Simulation summary

We ran r²SCAN on Y5ScNi2Zn4 (space group C2/m, No. 12) and found that its volume of the conventional unit cell is 497.1 Å³ and its number of formula units Z is 2.

We ran rev-vdW-DF2 on nitrogen (space group Pa-3, No. 205) and found that its volume of the conventional unit cell is 170.9 Å³ and its number of atoms in the cell is 8.

We ran r²SCAN on Ba2GeN2 (space group Cmce, No. 64) and found that its volume of the conventional unit cell is 897.2 Å³ and its number of atoms in the cell is 40.

We ran PBEsol on Mg2GeHfO6 (space group R3, No. 146) and found that its volume of the conventional unit cell (hexagonal axes) is 316.7 Å³, its number of formula units Z is 3 and its volume per atom is 10.56 Å³.

We ran PET-OMATPES (a learned potential that was trained on r2SCAN), at its own relaxed structure and not DFT's on rock-salt SrO (space group Fm-3m) and found that its volume of the conventional unit cell (8 atoms) is 138.0 Å³ and its volume per atom is 17.25 Å³.

When BaTm2O4 (space group Cmcm, No. 63) is calculated with r²SCAN, the volume of the conventional unit cell (Z = 4) is 422.8 Å³ and the volume per atom is 15.10 Å³.

We ran PET-OMat-S (machine-learned potential) on FeB-type YPt (space group Pnma, No. 62) and found that its volume of the conventional unit cell is 178.7 Å³, its number of atoms in the cell is 8 and its volume per atom is 22.34 Å³.

When La2Cu4ZnAl3 (space group P-4m2) is calculated with r²SCAN, the volume of the conventional unit cell is 186.0 Å³ and the number of formula units Z is 1.